When a (100)-oriented orthorhombic Nb₂TiVO₈ surface (#44) (10.0 Å thick layer) is calculated with DFT (r2SCAN) (remark: doubtful: a label or description may not fit the structure that was computed), the average nearest-neighbour interatomic distance is 1.916 Å, the z_max − z_min of the slab's atomic positions is 9.231 Å and the shortest interatomic distance d_min is 1.794 Å.